compound & symmetry & case & theory & remark & result \\
\hline
CrLiRb2Cl6 & P-3m1, trigonal & - & r2SCAN+U+rVV10 & - & largest spin magnetic moment in an atom-centered sphere 2.73 μ_B \\
IrFeTaTi & F-43m, cubic & - & r2SCAN & - & Drude plasma energy ħΩ_p 3.99 eV; v_F,rms 3.98 ×10⁵ m/s; ρ_0 × λ 12.8 ×10⁻¹⁶ Ω m²; spin polarisation of the current 38 % \\
CdAsP & I212121, orthorhombic & P-site C (C(P)), at the defect's most favorable μ limit & r2SCAN with HSE06 band edges & - & defect formation energy ΔH_D,q (q = +3, E_F = E_V) 3.79 eV; defect formation energy ΔH_D,q (q = +2, E_F = E_V) 3.21 eV; defect formation energy ΔH_D,q (q = +1, E_F = E_V) 2.85 eV; defect formation energy ΔH_D,q (q = -1, E_F = E_V) 3.60 eV \\
amorphous In0.65Ge0.22Hf0.13O1.675 & - & - & r2SCAN+rVV10 & a learned potential made the glass & harmonic c_V at 500 K 0.426 kJ/(kg K); harmonic c_V at 600 K 0.439 kJ/(kg K) \\